Calculations on Mg₂CdS₂Te (space group #36) (fixed Mg₂ZnS₂Te cell) with DFT-PBEsol yield a calculated Eg^dir of 2.276 eV. With DFT-HSE06, we obtain for K₄Cu₄SeS₃ (space group #44) (+2.4% isotropic strain within the (010) plane) a calculated Eg^dir of 1.454 eV, a total energy per atom referenced to zero strain of 9.936 meV per atom and a mean biaxial stress (tension positive) of 2.794 GPa. With B1WC, we obtain for Ag4SiGeS6 (space group P1) a calculated Eg^dir of 1.929 eV. Calculations on LiAgAl₂Sn₂Se₈ (space group #44) (+1.5% [001] uniaxial strain) with evGW0@PBEsol yield a calculated Eg^dir of 0.699 eV and an optical transition energy (median) of 5.071 eV. With optB88-vdW, we obtain for PbSn₅Te₆ (space group #12) a calculated Eg^dir of 0.167 eV. Calculations on RbBaAs (space group #189) (fixed KBaAs cell) with DFT-PBEsol yield a calculated Eg^dir of 0.235 eV. With HSEsol, we obtain for Kr (krypton) (space group #194) (under an applied pressure of 4 GPa) a calculated Eg^dir of 8.790 eV and a hole eff. mass (directional harmonic avg.) of 1.267 m0. Experiment gives Kr (solid, Fm-3m) at ambient pressure a band gap of 11.6 eV (single crystal). Calculations on Sc₄Se₃Te₃ (space group #166) (+1.5% isotropic strain within the (0001) plane) with SCAN+rVV10 yield a calculated Eg^dir of 1.408 eV. With DFT-HSE06, we obtain for Cs₂Cu₂Cl₂IBr (space group #38) (+4.5% [001] uniaxial strain) a calculated Eg^dir of 3.231 eV, a total energy per atom referenced to zero strain of 2.722 meV per atom and an axial stress under uniaxial loading (tensile positive) of 0.577 GPa. With DFT-HSE06, we obtain for RuPb₄P₄ (space group #1) (remark: doubtful) a calculated Eg^dir of 0.575 eV. Calculations on Ag₃PO₄ (silver orthophosphate) (space group #218) (+2.25% isotropic strain within the (001) plane) with revTPSS (remark: doubtful: the gap is so narrow that the bands may be crossed or inverted) yield a calculated Eg^dir of 0.196 eV. Calculations on Heusler ZrRu₂Sn with HISS (remark: doubtful) yield a calculated Eg^dir of 0.911 eV. Calculations on Mg₃Zn₂HgS₆ (space group #156) with B3PW91 yield a calculated Eg^dir of 2.583 eV. Calculations on Al₄BP₅ (space group #119) with LAK yield a calculated Eg^dir of 1.722 eV. With DFT-r2SCAN, we obtain for Cs₂SrBe₂F₈ (space group #166) a calculated Eg^dir of 8.007 eV. Calculations on NBrCl (space group #2) (+1.6% isotropic strain within the (100) plane) with ωB97X yield a calculated Eg^dir of 8.216 eV.